Calculated properties

Sr<sub>4</sub>PdCu<sub>3</sub> (Pmm2, No. 25)
functional: r²SCAN
per-atom electron population of the occupied Pd(4d) states: 9.7
mean energy of the filled palladium 4d states measured from the Fermi level: -2.81 eV
per-atom electron population of the occupied Cu(3d) states: 9.9
mean energy of the filled copper 3d states measured from the Fermi level: -2.86 eV

K<sub>2</sub>LaPuSe<sub>4</sub> (P2/m, No. 10)
functional: r²SCAN+rVV10
per-atom electron population of the occupied K(3p) states: 6.0
occupied K 3p band centre relative to the VBM: -13.90 eV
per-atom electron population of the occupied La(5d) states: 1.7
per-atom electron population of the occupied La(4f) states: 0.2
occupied La 4f band centre relative to the VBM: -1.72 eV
per-atom electron population of the occupied Pu(6d) states: 2.0

As2S3 (C2/m)
functional: r²SCAN+rVV10
per-atom electron population of the occupied As(4s) states: 1.9
occupied As 4s band centre relative to the VBM: -10.24 eV
per-atom electron population of the occupied As(4p) states: 2.6
per-atom electron population of the occupied S(3p) states: 4.4
occupied S 3p band centre relative to the VBM: -3.13 eV

CsKCeS<sub>3</sub> (C2/c, No. 15)
functional: r²SCAN+rVV10
per-atom electron population of the occupied Cs(5p) states: 6.0
occupied Cs 5p band centre relative to the VBM: -7.45 eV
per-atom electron population of the occupied K(3p) states: 6.0
occupied K 3p band centre relative to the VBM: -12.63 eV
per-atom electron population of the occupied Ce(5d) states: 2.2
per-atom electron population of the occupied Ce(4f) states: 1.0

Ti4Ni15Sb (P4/mmm)
functional: r²SCAN
per-atom electron population of the occupied Ti(3d) states: 2.9
mean energy of the filled titanium 3d states measured from the Fermi level: -3.08 eV
per-atom electron population of the occupied Ni(3d) states: 8.9
mean energy of the filled nickel 3d states measured from the Fermi level: -2.38 eV
per-atom electron population of the occupied Sb(5s) states: 1.6
mean energy of the filled antimony 5s states measured from the Fermi level: -11.17 eV

ordered Hf<sub>3</sub>In<sub>0.5</sub>Al<sub>0.5</sub> (P4/mmm, No. 123)
functional: r²SCAN
per-atom electron population of the occupied Al(3p) states: 2.4
mean energy of the filled aluminum 3p states measured from the Fermi level: -2.65 eV

LaPd8In2 (C2/m)
functional: r²SCAN
per-atom electron population of the occupied La(5d) states: 2.1
mean energy of the filled lanthanum 5d states measured from the Fermi level: -3.12 eV
per-atom electron population of the occupied La(4f) states: 0.3
mean energy of the filled lanthanum 4f states measured from the Fermi level: -2.47 eV
per-atom electron population of the occupied Pd(4d) states: 9.3
mean energy of the filled palladium 4d states measured from the Fermi level: -2.74 eV

CsBi (P21/c)
functional: r²SCAN+rVV10
per-atom electron population of the occupied Cs(5p) states: 6.0
occupied Cs 5p band centre relative to the VBM: -9.81 eV
per-atom electron population of the occupied Bi(6s) states: 1.8
occupied Bi 6s band centre relative to the VBM: -10.34 eV
per-atom electron population of the occupied Bi(6p) states: 3.8
occupied Bi 6p band centre relative to the VBM: -1.66 eV